DFT results

With r2SCAN+rVV10, we obtain for Nd2BiN (P4/nmm) a Nd 5d projected DOS at the Fermi level (states/eV per Nd atom) of 0.090, a Bi 6s projected DOS at the Fermi level (states/eV per Bi atom) of 0.001, a Bi 6p projected DOS at the Fermi level (states/eV per Bi atom) of 0.20 and a N 2p projected DOS at the Fermi level (states/eV per N atom) of 0.078. Calculations on SrRhSb (P21/c) with r2SCAN+rVV10 yield a Sr 4d projected DOS at the Fermi level (states/eV per Sr atom) of 0.15, a Rh 4d projected DOS at the Fermi level (states/eV per Rh atom) of 0.27, a Sb 5s projected DOS at the Fermi level (states/eV per Sb atom) of 0.020 and a Sb 5p projected DOS at the Fermi level (states/eV per Sb atom) of 0.23. With DFT-r2SCAN, we obtain for Y3Ir2AuIn3 (P-62m) an Y 4d projected DOS at the Fermi level (states/eV per Y atom) of 0.83, an Ir 5d projected DOS at the Fermi level (states/eV per Ir atom) of 0.56, an Au 5d projected DOS at the Fermi level (states/eV per Au atom) of 0.10, an In 5s projected DOS at the Fermi level (states/eV per In atom) of 0.041 and an In 5p projected DOS at the Fermi level (states/eV per In atom) of 0.75. Calculations on YPd6Au5 (Cmmm) with DFT-r2SCAN yield an Y 4d projected DOS at the Fermi level (states/eV per Y atom) of 0.25, a Pd 4d projected DOS at the Fermi level (states/eV per Pd atom) of 0.18 and an Au 5d projected DOS at the Fermi level (states/eV per Au atom) of 0.095. With DFT-r2SCAN, we obtain for Mg3Bi (P63/mmc) a Bi 6s projected DOS at the Fermi level (states/eV per Bi atom) of 0.029 and a Bi 6p projected DOS at the Fermi level (states/eV per Bi atom) of 0.29. Calculations on ScVRu2 (Fm-3m) with DFT-r2SCAN yield a Sc 3d projected DOS at the Fermi level (states/eV per Sc atom) of 0.065, a V 3d projected DOS at the Fermi level (states/eV per V atom) of 0.33 and a Ru 4d projected DOS at the Fermi level (states/eV per Ru atom) of 0.13. Calculations on BaIr6In12 (R-3m) with DFT-r2SCAN yield a Ba 5d projected DOS at the Fermi level (states/eV per Ba atom) of 0.30, an Ir 5d projected DOS at the Fermi level (states/eV per Ir atom) of 0.36, an In 5s projected DOS at the Fermi level (states/eV per In atom) of 0.047 and an In 5p projected DOS at the Fermi level (states/eV per In atom) of 0.25. With DFT-r2SCAN, we obtain for Ta2Cr2CoNi (Amm2) a Ta 5d projected DOS at the Fermi level (states/eV per Ta atom) of 0.92, a Cr 3d projected DOS at the Fermi level (states/eV per Cr atom) of 0.89, a Co 3d projected DOS at the Fermi level (states/eV per Co atom) of 0.77 and a Ni 3d projected DOS at the Fermi level (states/eV per Ni atom) of 0.83. With DFT-r2SCAN, we obtain for Y2Pd4Al5 (Fmmm) an Y 4d projected DOS at the Fermi level (states/eV per Y atom) of 0.48, a Pd 4d projected DOS at the Fermi level (states/eV per Pd atom) of 0.15 and an Al 3p projected DOS at the Fermi level (states/eV per Al atom) of 0.27. Calculations on Ti2Sn (P63/mmc) with DFT-r2SCAN yield a Ti 3d projected DOS at the Fermi level (states/eV per Ti atom) of 0.35, a Sn 5s projected DOS at the Fermi level (states/eV per Sn atom) of 0.001 and a Sn 5p projected DOS at the Fermi level (states/eV per Sn atom) of 0.023. Calculations on PtTi3Te6 (R-3) with DFT-r2SCAN yield a Pt 5d projected DOS at the Fermi level (states/eV per Pt atom) of 0.38, a Ti 3d projected DOS at the Fermi level (states/eV per Ti atom) of 0.98, a Te 5s projected DOS at the Fermi level (states/eV per Te atom) of 0.020 and a Te 5p projected DOS at the Fermi level (states/eV per Te atom) of 0.20. With DFT-r2SCAN, we obtain for Y3Ru2Ge2 (Pbcm) an Y 4d projected DOS at the Fermi level (states/eV per Y atom) of 0.38, a Ru 4d projected DOS at the Fermi level (states/eV per Ru atom) of 0.41, a Ge 4s projected DOS at the Fermi level (states/eV per Ge atom) of 0.015 and a Ge 4p projected DOS at the Fermi level (states/eV per Ge atom) of 0.23. Calculations on Ni5SiBi (P4/mmm) with DFT-r2SCAN yield a Ni 3d projected DOS at the Fermi level (states/eV per Ni atom) of 0.50, a Si 3p projected DOS at the Fermi level (states/eV per Si atom) of 0.11, a Bi 6s projected DOS at the Fermi level (states/eV per Bi atom) of 0.033 and a Bi 6p projected DOS at the Fermi level (states/eV per Bi atom) of 0.49. Calculations on LaCo3Si2 (Imma) with DFT-r2SCAN yield a La 5d projected DOS at the Fermi level (states/eV per La atom) of 0.16, a La 4f projected DOS at the Fermi level (states/eV per La atom) of 0.030, a Co 3d projected DOS at the Fermi level (states/eV per Co atom) of 0.28 and a Si 3p projected DOS at the Fermi level (states/eV per Si atom) of 0.10. With DFT-r2SCAN, we obtain for ScNbCr4 (F-43m) a Sc 3d projected DOS at the Fermi level (states/eV per Sc atom) of 0.27, a Nb 4d projected DOS at the Fermi level (states/eV per Nb atom) of 0.36 and a Cr 3d projected DOS at the Fermi level (states/eV per Cr atom) of 0.36. Calculations on BaPd (Cmcm) with DFT-r2SCAN yield a Ba 5d projected DOS at the Fermi level (states/eV per Ba atom) of 0.13 and a Pd 4d projected DOS at the Fermi level (states/eV per Pd atom) of 0.050. Calculations on Ti3TaFe8 (R3m) with DFT-r2SCAN yield a Ti 3d projected DOS at the Fermi level (states/eV per Ti atom) of 0.63, a Ta 5d projected DOS at the Fermi level (states/eV per Ta atom) of 0.66 and a Fe 3d projected DOS at the Fermi level (states/eV per Fe atom) of 0.44. Calculations on TiZnAl (P-6m2) with DFT-r2SCAN yield a Ti 3d projected DOS at the Fermi level (states/eV per Ti atom) of 0.95, a Zn 3d projected DOS at the Fermi level (states/eV per Zn atom) of 0.016 and an Al 3p projected DOS at the Fermi level (states/eV per Al atom) of 0.097. With DFT-r2SCAN, we obtain for BaScOsO6 (P312) a Ba 5d projected DOS at the Fermi level (states/eV per Ba atom) of 0.059, a Sc 3d projected DOS at the Fermi level (states/eV per Sc atom) of 0.11, an Os 5d projected DOS at the Fermi level (states/eV per Os atom) of 1.37 and an O 2p projected DOS at the Fermi level (states/eV per O atom) of 0.23. Calculations on LiNpCu2P2 (P-3m1) with DFT-r2SCAN yield a Np 6d projected DOS at the Fermi level (states/eV per Np atom) of 0.18, a Np 5f projected DOS at the Fermi level (states/eV per Np atom) of 0.19, a Cu 3d projected DOS at the Fermi level (states/eV per Cu atom) of 0.023 and a P 3p projected DOS at the Fermi level (states/eV per P atom) of 0.057. Calculations on Ca2Ir2Sn3 (C2/m) with DFT-r2SCAN yield a Ca 3d projected DOS at the Fermi level (states/eV per Ca atom) of 0.25, an Ir 5d projected DOS at the Fermi level (states/eV per Ir atom) of 0.35, a Sn 5s projected DOS at the Fermi level (states/eV per Sn atom) of 0.047 and a Sn 5p projected DOS at the Fermi level (states/eV per Sn atom) of 0.27. Calculations on Pd4Sb (P-1) with DFT-r2SCAN yield a Pd 4d projected DOS at the Fermi level (states/eV per Pd atom) of 0.36, a Sb 5s projected DOS at the Fermi level (states/eV per Sb atom) of 0.095 and a Sb 5p projected DOS at the Fermi level (states/eV per Sb atom) of 0.44. Calculations on Sc2ZrNi4Ge2Si2 (Immm) with DFT-r2SCAN yield a Sc 3d projected DOS at the Fermi level (states/eV per Sc atom) of 0.49, a Zr 4d projected DOS at the Fermi level (states/eV per Zr atom) of 0.85, a Ni 3d projected DOS at the Fermi level (states/eV per Ni atom) of 0.53, a Ge 4s projected DOS at the Fermi level (states/eV per Ge atom) of 0.014, a Ge 4p projected DOS at the Fermi level (states/eV per Ge atom) of 0.18 and a Si 3p projected DOS at the Fermi level (states/eV per Si atom) of 0.31. With r2SCAN+U+rVV10, we obtain for Tl3Cu2PdBr8 (P-3m1) a Tl 6s projected DOS at the Fermi level (states/eV per Tl atom) of 0.013, a Tl 6p projected DOS at the Fermi level (states/eV per Tl atom) of 0.013, a Cu 3d projected DOS at the Fermi level (states/eV per Cu atom) of 0.21, a Pd 4d projected DOS at the Fermi level (states/eV per Pd atom) of 1.08 and a Br 4p projected DOS at the Fermi level (states/eV per Br atom) of 0.21. Calculations on Mg3Pd6Cu (P21/m) with DFT-r2SCAN yield a Pd 4d projected DOS at the Fermi level (states/eV per Pd atom) of 0.17 and a Cu 3d projected DOS at the Fermi level (states/eV per Cu atom) of 0.13. Calculations on L11 NiCu with DFT-r2SCAN yield a Ni 3d projected DOS at the Fermi level (states/eV per Ni atom) of 0.86 and a Cu 3d projected DOS at the Fermi level (states/eV per Cu atom) of 0.11. With DFT-r2SCAN, we obtain for Hf2NbC3 (Pnma) a Hf 5d projected DOS at the Fermi level (states/eV per Hf atom) of 0.18, a Nb 4d projected DOS at the Fermi level (states/eV per Nb atom) of 0.50 and a C 2p projected DOS at the Fermi level (states/eV per C atom) of 0.17. With DFT-r2SCAN, we obtain for Sr8NiMn2N8 (C2/m) a Sr 4d projected DOS at the Fermi level (states/eV per Sr atom) of 0.058, a Ni 3d projected DOS at the Fermi level (states/eV per Ni atom) of 0.73, a Mn 3d projected DOS at the Fermi level (states/eV per Mn atom) of 0.67 and a N 2p projected DOS at the Fermi level (states/eV per N atom) of 0.24. With DFT-r2SCAN, we obtain for Mn3Al10 (P63/mmc) a Mn 3d projected DOS at the Fermi level (states/eV per Mn atom) of 0.63 and an Al 3p projected DOS at the Fermi level (states/eV per Al atom) of 0.18. Calculations on Ca2PtSn3 (Fmmm) with DFT-r2SCAN yield a Ca 3d projected DOS at the Fermi level (states/eV per Ca atom) of 0.28, a Pt 5d projected DOS at the Fermi level (states/eV per Pt atom) of 0.21, a Sn 5s projected DOS at the Fermi level (states/eV per Sn atom) of 0.007 and a Sn 5p projected DOS at the Fermi level (states/eV per Sn atom) of 0.40. With DFT-r2SCAN, we obtain for TiCo2Cu (Fm-3m) a Ti 3d projected DOS at the Fermi level (states/eV per Ti atom) of 0.58, a Co 3d projected DOS at the Fermi level (states/eV per Co atom) of 0.50 and a Cu 3d projected DOS at the Fermi level (states/eV per Cu atom) of 0.19. With DFT-r2SCAN, we obtain for Y6Ir2Ge (Immm) an Y 4d projected DOS at the Fermi level (states/eV per Y atom) of 0.55, an Ir 5d projected DOS at the Fermi level (states/eV per Ir atom) of 0.16, a Ge 4s projected DOS at the Fermi level (states/eV per Ge atom) of 0.030 and a Ge 4p projected DOS at the Fermi level (states/eV per Ge atom) of 0.10.